Within r2SCAN, CrBiNa2Se4 [P2/m, no. 10] is found to have a magnetic moment of 0.00 μB/formula unit.
Ni5Ag2Ge4O14 [P-1, no. 2] was studied in PBE+U (remark: another spin order may be lower), where its net moment per formula unit equals 2.0 μB.
Zr2MnN [Cmcm] was studied in r2SCAN+rVV10, where its total spin moment equals 3.65 μB/formula unit.
AgHoO2 [R-3m, no. 166] was studied in r2SCAN (remark: 4f moments left out), where its magnetic moment equals 0.00 μB per formula unit.
W2O2Cl3F [Cm, no. 8] was studied in r2SCAN+rVV10, where its magnetic moment equals 0.00 μB per formula unit.
Al2Nb4ZrC3 [R-3m, no. 166] was studied in r2SCAN, where its net magnetic moment equals 0.00 μB/formula unit.
Sc5Te7 [P21/m, no. 11] was studied in r2SCAN+rVV10, where its total spin moment equals 0.00 μB/formula unit.
Within PBEsol, Co4Fe [C2/m, no. 12] is found to have a magnetic moment of 8.87 μB per formula unit.
Within r2SCAN, InAg3Ca4 [Pmm2, no. 25] is found to have a net moment per formula unit of 0.00 μB.
Within HISS, SnMn2Se4 [Cmmm, no. 65] is found to have a M_tot of 0.00 μB per formula unit.
Within r2SCAN+rVV10, HfCrNSe2 [C2/m, no. 12] is found to have a net moment per formula unit of 0.00 μB.
Within PBE, BaSmCuSe3 [Cmcm] (remark: 4f moments left out) is found to have a magnetic moment per formula unit of 0.00 μB.
Within SCAN, CeTl2P2S7 [P21/c, no. 14] is found to have a magnetic moment of 1.00 μB per formula unit.
Within PBEsol+SOC, CoLu [Pm-3m, no. 221] is found to have a total magnetic moment per formula unit of 0.28 Bohr magnetons.
Within r2SCAN, Sn3BaS4 [Pm, no. 6] is found to have a net magnetic moment of 0.00 μB/formula unit.
LiTi5Sb3 [P63/mcm] was studied in r2SCAN, where its magnetic moment per formula unit equals 0.6 μB.